Crystal; Space group; Case; Functional; Cleavage energy [J/m^2]
BiSbSe2Te; P21/m; sheet, 1 layer; r²SCAN+D3(BJ); 0.32
Sn2ZrS2Se4; #12; nanosheet, 1L; rVV10; 0.36
indium(II) sulfide (InS); #166; nanosheet, 1L; r²SCAN+D3(BJ); 0.27
ordered MoSe1.5Te0.5; #12; nanosheet, 2-layer slab; r²SCAN+D3(BJ); 0.47
titanium(II) bromide (TiBr2); #12; nanosheet, 1L; rVV10; 0.32
SnInScF6; #143; nanosheet, 1L; rVV10; 0.38
Sc2CF2; #164; nanosheet, 2-layer slab; rVV10; 0.48
Te2Se; #160; nanosheet, 1L; vdW-DF-C09; 0.45